Simulation summary

RbGd2AlTa2O10 (P21/c) by r²SCAN+rVV10 -> shear modulus 53 GPa, Young's modulus 136 GPa
R-3 CaSnO3(10-14) on F-43m ZnSe(110) by r²SCAN+rVV10 -> work of separation 1.06 J/m², shortest distance across 1.95 Å, interface dipole -0.455 eV